Simulation summary

According to r2SCAN, Ti5CN4 (R-3m) has a superconducting energy gap of 1.3 meV, a relative spread of the superconducting gap of 40 %, a λ_L of 39 nm, a SC coherence length (ξ) of 65 nm, a γ (with electron-phonon mass enhancement) of 15 mJ/(K² mol of formula units) and a DOS at E_F summed over both spin channels of 0.38 per eV per atom.
According to r2SCAN, rhombohedral Mo3W (R-3m, rhombohedral) has a superconducting energy gap of 0.036 meV, a λ_L of 28 nm, a SC coherence length (ξ) of 3800 nm, a γ (with electron-phonon mass enhancement) of 6.5 mJ/(K² mol of formula units), a DOS at E_F summed over both spin channels of 0.50 per eV per atom and a plasma frequency of 8.2 eV.
At the PBEsol + SOC level, tetragonal Nb3Te2 (I4/mmm, tetragonal) shows a superconducting energy gap of 0.069 meV, a λ_L of 57 nm, a SC coherence length (ξ) of 1100 nm, a γ (with electron-phonon mass enhancement) of 8.5 mJ/(K² mol of formula units), a DOS at E_F summed over both spin channels of 0.51 per eV per atom and a plasma frequency of 4.1 eV.
According to PBEsol + SOC, anti-Th3P4-type La4Sb3 has a superconducting energy gap of 0.19 meV, a relative spread of the superconducting gap of 23 %, a λ_L of 120 nm, a SC coherence length (ξ) of 140 nm, a γ (with electron-phonon mass enhancement) of 30 mJ/(K² mol of formula units) and a DOS at E_F summed over both spin channels of 1.17 per eV per atom.
According to r2SCAN, orthorhombic Y3Si5 (Fdd2, orthorhombic) has a superconducting energy gap of 0.18 meV, a relative spread of the superconducting gap of 31 %, a λ_L of 94 nm, a SC coherence length (ξ) of 280 nm, a γ (with electron-phonon mass enhancement) of 11 mJ/(K² mol of formula units) and a DOS at E_F summed over both spin channels of 0.41 per eV per atom.